triclinic MnGa2Te3S (P1) by r2SCAN+rVV10 => Neel temperature 20 K, mean field temperature 30 K, Curie Weiss temperature -52 K, magnon bandwidth 4.2 meV
Ba5Ga5Sn (P-6m2) by r2SCAN => resistivity times mean free path along worst axis 40.8 ×10⁻¹⁶ Ω m²
monoclinic AgIn(SO4)2 (C2/m) by HSE06 => calculated band gap 4.31 eV
HfNb/a-HfO2 by r2SCAN (remark: a learned potential made the glass) => work function of the parted electrode 3.60 eV, unrelaxed work of separation 3.75 J/m²